{"compound": "UZnGa", "space_group": "P63/mmc", "method": "SevenNet-0 (machine-learned potential)", "lowest optical phonon frequency at Γ (imaginary shown as negative) [cm^-1]": 50.72}
{"compound": "tetragonal ordered Mn2FeGe0.5Si0.5", "space_group": "#115", "system": "at p = 16 GPa", "method": "r2SCAN", "remark": "doubtful", "lowest optical phonon frequency at Γ (imaginary shown as negative) [cm^-1]": 165.1}
{"compound": "Pb2NbO4", "space_group": "I4/mmm", "method": "PBEsol", "lowest optical phonon frequency at Γ (imaginary shown as negative) [cm^-1]": -36.15}
{"compound": "trigonal Pt2NbSSe5", "space_group": "#156", "method": "rVV10", "lowest optical phonon frequency at Γ (imaginary shown as negative) [cm^-1]": 23.61}
{"compound": "cubic polonium(IV) oxide", "space_group": "#225", "system": "(001)-plane biaxial strain: +2%", "method": "PET-MAD-S 1.6+D3(BJ) (machine-learned potential)", "lowest optical phonon frequency at Γ (imaginary shown as negative) [cm^-1]": -102.3}
{"compound": "SrHfPd2Al", "space_group": "I-4m2", "method": "HSE06", "lowest optical phonon frequency at Γ (imaginary shown as negative) [cm^-1]": 96.88}
{"compound": "H4GeNCl3", "space_group": "R3", "system": "at 0.5 GPa", "method": "rVV10", "remark": "doubtful: it relaxed to a cell whose proportions differ from the given one's by over 8%", "lowest optical phonon frequency at Γ (imaginary shown as negative) [cm^-1]": 66.43}
{"compound": "cubic tungsten(IV) oxide", "space_group": "#225", "method": "HSE06", "lowest optical phonon frequency at Γ (imaginary shown as negative) [cm^-1]": -450.1}
{"compound": "In3GaSbAs3", "space_group": "Amm2", "method": "SOGGA11", "lowest optical phonon frequency at Γ (imaginary shown as negative) [cm^-1]": 14.76}
{"compound": "orthorhombic IrNiRu2Sr2As4", "space_group": "#21", "system": "(010)-plane biaxial strain: -1.2%", "method": "r2SCAN", "lowest optical phonon frequency at Γ (imaginary shown as negative) [cm^-1]": 39.04}
{"compound": "monoclinic Y6N3S2O", "space_group": "#12", "system": "with the lattice vectors of Sc6N3S2O", "method": "r2SCAN", "lowest optical phonon frequency at Γ (imaginary shown as negative) [cm^-1]": 168.8}
{"compound": "hexagonal CdNaP", "space_group": "#194", "method": "PBEsol", "lowest optical phonon frequency at Γ (imaginary shown as negative) [cm^-1]": -47.09}